Formula	Space group	Case	Functional	Remark	Result
BaCuScTe2Se	Cmcm	F on Te's site, in the growth that favours it most	r²SCAN+rVV10 with HSE06 band edges	-	formation energy with Fermi level at valence band top (charge +1) 1.30 eV; formation energy with Fermi level at valence band top (charge 0) 2.29 eV; formation energy with Fermi level at valence band top (charge -1) 4.04 eV
ZnWO4	P2/c, monoclinic	F on the O site (F(O)), Wyckoff position 4g (0.28, 0.39, 0.06)	r²SCAN with HSE06 band edges	further charges may be stable	unpaired electrons (charge +1) 0.00; unpaired electrons (charge 0) 1